Calculated properties

[DFT-r2SCAN] Al8Ca3Cu3 in C2/m, #12: Drude plasma frequency = 4.11 eV, rms electron group velocity at EF = 6.05 ×10⁵ m/s, interconnect figure of merit ρλ = 18.6 ×10⁻¹⁶ Ω m², minimum plasma frequency = 3.46 eV, plasma frequency along the direction where it is highest = 4.96 eV, resistivity × MFP along the best axis = 13.0 ×10⁻¹⁶ Ω m²
[DFT-r2SCAN] Rh2SiY in Cmcm, #63: Drude plasma frequency = 3.46 eV, rms electron group velocity at EF = 4.48 ×10⁵ m/s, interconnect figure of merit ρλ = 19.7 ×10⁻¹⁶ Ω m², minimum plasma frequency = 2.97 eV, plasma frequency along the direction where it is highest = 3.76 eV, resistivity × MFP along the best axis = 17.0 ×10⁻¹⁶ Ω m²
[DFT-r2SCAN] CuAgAu2 in P4/mmm: Drude plasma frequency = 7.96 eV, rms electron group velocity at EF = 12.1 ×10⁵ m/s, interconnect figure of merit ρλ = 9.84 ×10⁻¹⁶ Ω m², minimum plasma frequency = 7.76 eV, plasma frequency along the direction where it is highest = 8.07 eV, resistivity × MFP along the best axis = 9.48 ×10⁻¹⁶ Ω m²
[DFT-r2SCAN] Fe8GaMgTi2 in R3m, #160: Drude plasma frequency = 3.40 eV, rms electron group velocity at EF = 3.22 ×10⁵ m/s, interconnect figure of merit ρλ = 15.6 ×10⁻¹⁶ Ω m², minimum plasma frequency = 3.36 eV, plasma frequency along the direction where it is highest = 3.42 eV, resistivity × MFP along the best axis = 15.3 ×10⁻¹⁶ Ω m²
[DFT-r2SCAN] PtRhRuV in Pmmm, #47: Drude plasma frequency = 5.52 eV, rms electron group velocity at EF = 5.89 ×10⁵ m/s, interconnect figure of merit ρλ = 10.0 ×10⁻¹⁶ Ω m², minimum plasma frequency = 5.09 eV, plasma frequency along the direction where it is highest = 6.12 eV, resistivity × MFP along the best axis = 8.22 ×10⁻¹⁶ Ω m²
[DFT-r2SCAN] AlNi5Sc12 in Immm, #71: Drude plasma frequency = 1.82 eV, rms electron group velocity at EF = 1.65 ×10⁵ m/s, interconnect figure of merit ρλ = 27.5 ×10⁻¹⁶ Ω m², minimum plasma frequency = 1.45 eV, plasma frequency along the direction where it is highest = 2.23 eV, resistivity × MFP along the best axis = 21.1 ×10⁻¹⁶ Ω m²
[r²SCAN+rVV10] Bi2Cd in C2/m, #12: Drude plasma frequency = 5.72 eV, rms electron group velocity at EF = 8.95 ×10⁵ m/s, interconnect figure of merit ρλ = 14.5 ×10⁻¹⁶ Ω m², minimum plasma frequency = 4.74 eV, plasma frequency along the direction where it is highest = 6.90 eV, resistivity × MFP along the best axis = 10.9 ×10⁻¹⁶ Ω m²
[DFT-r2SCAN] AlNb4Sb2 in I4/mcm, #140: Drude plasma frequency = 2.24 eV, rms electron group velocity at EF = 3.56 ×10⁵ m/s, interconnect figure of merit ρλ = 39.1 ×10⁻¹⁶ Ω m², minimum plasma frequency = 1.32 eV, plasma frequency along the direction where it is highest = 3.40 eV, resistivity × MFP along the best axis = 19.3 ×10⁻¹⁶ Ω m²
[DFT-r2SCAN] FeRh4Al5 in P4/mmm: Drude plasma frequency = 4.00 eV, rms electron group velocity at EF = 5.87 ×10⁵ m/s, interconnect figure of merit ρλ = 21.2 ×10⁻¹⁶ Ω m², minimum plasma frequency = 3.34 eV, plasma frequency along the direction where it is highest = 4.29 eV, resistivity × MFP along the best axis = 18.4 ×10⁻¹⁶ Ω m²
[DFT-r2SCAN] HLaSnZn in P4/nmm, #129: Drude plasma frequency = 2.09 eV, rms electron group velocity at EF = 6.39 ×10⁵ m/s, interconnect figure of merit ρλ = 76.8 ×10⁻¹⁶ Ω m², minimum plasma frequency = 1.50 eV, plasma frequency along the direction where it is highest = 2.32 eV, resistivity × MFP along the best axis = 64.9 ×10⁻¹⁶ Ω m²
[DFT-r2SCAN] CuIn3Pd12 in P4/mmm, #123: Drude plasma frequency = 3.85 eV, rms electron group velocity at EF = 3.75 ×10⁵ m/s, interconnect figure of merit ρλ = 15.6 ×10⁻¹⁶ Ω m², minimum plasma frequency = 3.35 eV, plasma frequency along the direction where it is highest = 4.07 eV, resistivity × MFP along the best axis = 13.5 ×10⁻¹⁶ Ω m²
[DFT-r2SCAN] Ga5Y3 in Pnma, #62: Drude plasma frequency = 2.29 eV, rms electron group velocity at EF = 3.04 ×10⁵ m/s, interconnect figure of merit ρλ = 31.4 ×10⁻¹⁶ Ω m², minimum plasma frequency = 2.07 eV, plasma frequency along the direction where it is highest = 2.49 eV, resistivity × MFP along the best axis = 26.6 ×10⁻¹⁶ Ω m²
[DFT-r2SCAN] Ni2Sn3Y3 in Cmcm, #63: Drude plasma frequency = 2.54 eV, rms electron group velocity at EF = 3.85 ×10⁵ m/s, interconnect figure of merit ρλ = 32.1 ×10⁻¹⁶ Ω m², minimum plasma frequency = 2.01 eV, plasma frequency along the direction where it is highest = 3.07 eV, resistivity × MFP along the best axis = 23.9 ×10⁻¹⁶ Ω m²
[DFT-r2SCAN] Fe4Ni5 in Immm, #71: Drude plasma frequency = 6.01 eV, rms electron group velocity at EF = 4.81 ×10⁵ m/s, interconnect figure of merit ρλ = 9.70 ×10⁻¹⁶ Ω m², minimum plasma frequency = 5.96 eV, plasma frequency along the direction where it is highest = 6.08 eV, resistivity × MFP along the best axis = 8.11 ×10⁻¹⁶ Ω m²
[DFT-r2SCAN] Ir2FeAl in P4/mmm: Drude plasma frequency = 2.15 eV, rms electron group velocity at EF = 2.40 ×10⁵ m/s, interconnect figure of merit ρλ = 34.8 ×10⁻¹⁶ Ω m², minimum plasma frequency = 0.70 eV, plasma frequency along the direction where it is highest = 2.59 eV, resistivity × MFP along the best axis = 25.0 ×10⁻¹⁶ Ω m²
[DFT-r2SCAN] C2CuSnZr4 in P-6m2, #187: Drude plasma frequency = 3.38 eV, rms electron group velocity at EF = 2.89 ×10⁵ m/s, interconnect figure of merit ρλ = 15.2 ×10⁻¹⁶ Ω m², minimum plasma frequency = 2.38 eV, plasma frequency along the direction where it is highest = 3.78 eV, resistivity × MFP along the best axis = 12.7 ×10⁻¹⁶ Ω m²